{"compound": "hexagonal CdIn2GeO6", "space_group": "P-6m2, hexagonal", "method": "r2SCAN", "unit cell volume (10 atoms) [Å³]": 131.4, "volume per atom [Å³]": 13.14}
{"compound": "Cu3Au-type Mn3Ge", "method": "LDA", "unit cell volume (4 atoms) [Å³]": 45.10, "volume per atom [Å³]": 11.27}
{"compound": "rhombohedral In7PAs6", "space_group": "R3, rhombohedral", "method": "PET-MAD-S 1.6 (machine-learned potential)", "unit cell volume (hexagonal axes) [Å³]": 1176, "number of formula units Z": 3, "volume per atom [Å³]": 28.00}
{"compound": "hexagonal CaSc3", "space_group": "P-6m2, hexagonal", "method": "PBEsol", "unit cell volume [Å³]": 106.5, "number of atoms in the cell": 4}
{"compound": "rhombohedral InAl2B2As5", "space_group": "R3m, rhombohedral", "method": "r2SCAN", "volume of the conventional unit cell (hexagonal axes) [Å³]": 607.3, "number of atoms in the cell": 30}
{"compound": "tetragonal BaHI", "space_group": "P4/nmm, tetragonal", "method": "r2SCAN", "volume of the conventional unit cell (Z = 2) [Å³]": 175.7}
{"compound": "monoclinic Ca2Ti2SnO8", "space_group": "C2/m, monoclinic", "method": "MACE-MPA-0 (machine-learned potential)", "volume of the conventional unit cell [Å³]": 346.2, "number of formula units Z": 2, "volume per atom [Å³]": 13.31}
{"compound": "Pb5SnTe6", "space_group": "C2/m", "method": "HSE06", "unit cell volume (Z = 2) [Å³]": 820.8}